Calculated properties

TiYSbO6 (P312, #149) / r²SCAN / modulus of rigidity 75.0 GPa / Young's modulus 195 GPa / Poisson ratio (ν) 0.30 / crystal density 5.23 g/cc / bulk modulus 155 GPa / universal anisotropic index 0.58
Nb4Bi5AgO18 (Cm, #8) / r²SCAN / modulus of rigidity 50 GPa / Young's modulus 119 GPa
Pt3Co2 (I4/mmm, #139) / r²SCAN / modulus of rigidity 98.6 GPa / Young's modulus 260 GPa / Poisson ratio (ν) 0.32 / crystal density 17 g/cc / bulk modulus 236 GPa / universal anisotropic index 0.97
CdSrFr2At6 (I4/m, #87) / r²SCAN+rVV10 / modulus of rigidity 6 GPa / Young's modulus 15 GPa